Calculated properties

Ba2MgAg7 (space group P-4m2, No. 115), neutral Mg-on-Ba antisite defect, 30-atom cell; DFT-HSE06; average DOS within approximately ±0.4 eV of the Fermi level: 0.336 states/eV per atom
Ta2Nb (space group I4/mmm, No. 139), neutral vacant Ta site, 27-atom cell; DFT-PBEsol; average DOS within approximately ±0.4 eV of the Fermi level: 1.279 states/eV per atom
Ba2Ga7Sn (space group C222, No. 21); DFT-r2SCAN; average DOS within approximately ±0.4 eV of the Fermi level: 0.261 states/eV per atom
AuAg6In2 (space group C2/m, No. 12), neutral vacant In site, 36-atom cell; DFT-r2SCAN; average DOS within approximately ±0.4 eV of the Fermi level: 0.281 states/eV per atom
CaPtGe (space group P2_13, No. 198); r²SCAN+D3(BJ)+SOC; average DOS within approximately ±0.4 eV of the Fermi level: 0.269 states/eV per atom
Mg2LaZn3 (space group P6/mmm, No. 191), Hg on the Zn site, 1 in 18; r²SCAN-L; average DOS within approximately ±0.4 eV of the Fermi level: 0.448 states/eV per atom
Ba2AgIn7 (space group C222, No. 21); r²SCAN+SOC; average DOS within approximately ±0.4 eV of the Fermi level: 0.358 states/eV per atom
Ti4ZnGe7 (space group I-4m2, No. 119), neutral Ge-on-Ti antisite defect (10-fold site), 48-atom cell; HLE17; average DOS within approximately ±0.4 eV of the Fermi level: 0.471 states/eV per atom
La3PSe2 (space group Immm, No. 71), neutral vacant La site (site 1 of 2), 30-atom cell; DFT-r2SCAN; average DOS within approximately ±0.4 eV of the Fermi level: 0.407 states/eV per atom
TaIr2Cu (space group P4/mmm), Hf substituting for Ta, 1 in 8; HSE12s; average DOS within approximately ±0.4 eV of the Fermi level: 0.133 states/eV per atom
ordered Hf1.5Zr0.5Mn (space group P4/mmm, No. 123), neutral vacant Hf site (4-fold site), 24-atom cell; DFT-PBEsol; average DOS within approximately ±0.4 eV of the Fermi level: 1.309 states/eV per atom; spin polarization near the Fermi level: -27.93 %; total magnetic moment per cell: 4.848 μB; maximum site-projected spin moment: 1.072 μB
Ti5GeSi2 (space group Ama2, No. 40), neutral Si interstitial, 32-atom cell; DFT-r2SCAN; average DOS within approximately ±0.4 eV of the Fermi level: 0.627 states/eV per atom